Crystal  Space group  Functional  Maximum altermagnetic splitting ΔE_max [eV]  Average altermagnetic spin splitting [eV]  Energy of the lowest non-altermagnetic order relative to the lowest altermagnetic order [meV per magnetic atom]
Fe2PbTeO6  #36  r2SCAN+U  0.20  0.044  1.7